DFT results

| crystal | space group | theory | remark | result | measured |
|---|---|---|---|---|---|
| Rb3Au3Sb2 | R-3m | r²SCAN with spin–orbit coupling | The undoped crystal's own electrons and holes change the coefficient by 10 μV/K or more up to 10¹⁸ per cm³ at 900 K, and the second set's often at heavier doping and lower temperature too. Those values hang on the gap, and on giving electrons and holes the same relaxation time. r2SCAN usually makes a gap too narrow. HSE06 gives these bands a gap of 1.46 eV | undoped thermopower S at 900 K with relaxation time inversely proportional to the DOS -645 μV K⁻¹ | - |
| Bi2CuVO7 | P-1 | r²SCAN shifted to the HSE06 gap | - | long-wavelength refractive index 2.83; ε_inf 8.01; refractive index n (λ = 589 nm) 2.21; Δn (long-wavelength limit) 0.959; optical anisotropy Δn (589 nm) 0.527; direct absorption onset at α = 1 μm⁻¹ 1.08 eV | - |
| NiRh3Pt4 | I4/mmm | r2SCAN meta-GGA | - | Ni-site μ_spin magnitude (incl. SOC) 1.02 μ_B; Pt-site μ_spin magnitude (incl. SOC) 0.30 μ_B; net spin moment with SOC 4.09 μB per formula unit | - |
| monoclinic RbSb2F7 | No. 14 | r²SCAN+rVV10 | - | E above hull 0.0 meV per atom; cohesion energy 3.95 eV/atom; volumetric mass density 4.51 g/cc; DFT+SOC formation energy -2.677 eV/atom | density 4.328 g/cm³ (monoclinic) |